Simulation summary

| Formula | Symmetry | Theory | Average volume per atom [Å³/atom] |
|---|---|---|---|
| TiPoO$_4$ | Pc | r2SCANh | 12.4 |